The Ni(In) defect in monoclinic Ag2In2Se3S (space group C2) was studied in r2SCAN+rVV10, against HSE06's band edges, where its defect acceptor level above the valence band edge equals 0.68 eV and its min(ET − EV, EC − ET) for the deepest defect level equals 0.49 eV.

Within r2SCAN+rVV10, against HSE06's band edges, interstitial Br in Bi4SeS5 (space group C2/m) is found to have a defect acceptor level above the valence band edge of 0.98 eV.

Li on Zn's site in MgZnSi2As4 (space group I-4) was studied in a hydrogen-like model (on r2SCAN's band mass) (remark: a hydrogen-like estimate), where its defect acceptor level above the valence band edge equals 0.03 eV and its min(ET − EV, EC − ET) for the deepest defect level equals 0.03 eV.